SrRuIrO6 (P312) was studied in DFT-r2SCAN, where its E_above_hull equals 14 meV/atom, its E<sub>coh</sub> per atom equals 5.11 eV/atom, its crystal density equals 6.35 g cm⁻³ and its formation energy with SOC equals -1.537 eV/atom.